DFT results

tetragonal Al4CoGd2Si2 (space group I4/mmm, #139); PBEsol+DMFT; largest screened d-shell local moment in the paramagnetic phase: 0.060 μB; max. instantaneous d moment: 1.291 μB; effective mass enhancement: 1.047
tetragonal Ga3TiZr2 (space group P4/mmm, #123); PBEsol+DMFT; largest screened d-shell local moment in the paramagnetic phase: 0.206 μB; max. instantaneous d moment: 1.616 μB; effective mass enhancement: 1.077